Calculated properties

Calculations on trigonal C₂Ga₂HfV₃ in #156 with PET-OMat-S (machine-learned potential) yield a min. optical phonon freq. at Γ (imag. as negative) of 81.91 cm-1.
Calculations on electrons in omeiite (OsAs2) in Pnnm with HSE06 + SOC yield a thermopower at 600 K for a doping level of 1e+18 cm⁻³ of -636 μV/K, a thermopower at 600 K for a doping level of 1e+19 cm⁻³ of -439 μV/K, a thermopower at 600 K for a doping level of 1e+20 cm⁻³ of -250 μV/K and a thermopower at 600 K for a doping level of 1e+21 cm⁻³ of -115 μV/K.
Calculations on hexagonal Al₃AuHf₃NiPd in #174 with r2SCAN meta-GGA yield a Hf-5d N(EF) per eV per Hf atom of 0.48, a Ni-3d N(EF) per eV per Ni atom of 0.17, a Pd-4d N(EF) per eV per Pd atom of 0.14, an Au-5d N(EF) per eV per Au atom of 0.071 and an Al-3p N(EF) per eV per Al atom of 0.17.
Calculations on hexagonal MnN in #194 with r2SCAN meta-GGA yield a net magnetization of 0.00 μB per atom.